1. Sn3U [Pm-3m]: MACE-MPA-0 (machine-learned potential) (remark: not the ground state) volume of the conventional unit cell 100.7 Å³, number of formula units Z 1, volume per atom 25.18 Å³
2. In2Al2NAs3 [P-4m2]: BEEF-vdW volume of the conventional unit cell 184.5 Å³, number of atoms in the cell 8
3. La5PtZn4 [P4/mmm]: PET-OMat-S (machine-learned potential) volume of the conventional unit cell (Z = 1) 262.9 Å³
4. Co2CrInO5 [P63/mmc]: PBE+U volume of the conventional unit cell (Z = 2) 226.4 Å³
5. B3 MgSe: SCAN volume of the conventional unit cell 208.1 Å³, number of atoms in the cell 8
6. As4Ti3 [I-43d]: SG4 volume of the conventional unit cell (Z = 4) 456.4 Å³
7. LaAuSeTe [R-3m]: SevenNet-l3i5 (machine-learned potential) volume of the conventional unit cell (hexagonal axes) 775.3 Å³, number of formula units Z 6, volume per atom 32.30 Å³
8. CMn4O13Sr5 [Pm]: PBE+U volume of the conventional unit cell (Z = 1) 306.4 Å³, volume per atom 13.32 Å³